First-principles data

We ran HSE06+BSE on KSrRhH6 (space group F-43m) (+3% biaxial strain in the (110) plane) and found that its index of refraction n at a wavelength of 589 nm accounting for electron-hole attraction is 2.119.
We ran r2SCAN+rVV10 on melt-quenched amorphous As25Se51S24 (remark: a learned potential made the glass) and found that its mass density ρm is 3.844 g/cc, its Young modulus is 13.0 GPa, its average CN is 2.25, its average bond length is 2.341 angstrom and its energy of formation is 0.0149 eV per atom.